Computed values

When cubic gallium phosphide (110) covered by hexagonal titanium diboride (0001) is calculated with r²SCAN+rVV10, the shortest film–substrate distance is 2.41 Å and the interface dipole potential step ΔV is 0.301 eV.